First-principles data

Bi$_{2}$InO$_{6}$ (space group P321, No. 150); r²SCAN; Bi 6s electron count per atom (filled states): 1.2; mean energy of the filled bismuth 6s states measured from the Fermi level: -9.50 eV; Bi 6p electron count per atom (filled states): 1.1; mean energy of the filled bismuth 6p states measured from the Fermi level: -4.82 eV; In 5s electron count per atom (filled states): 0.5; mean energy of the filled indium 5s states measured from the Fermi level: -5.72 eV